DFT results

1. antifluorite dipotassium polonide: r2SCAN shifted to the HSE06 gap + SOC direct absorption at 589 nm 4.4 per μm, efficiency of an ideal solar cell 0.5 μm thick by direct absorption 24.5 %
2. Cs3Bi (space group Fm-3m): r2SCAN+rVV10 shifted to the HSE06 gap direct absorption at 589 nm 26 per μm, efficiency of an ideal solar cell 0.5 μm thick by direct absorption 19.3 %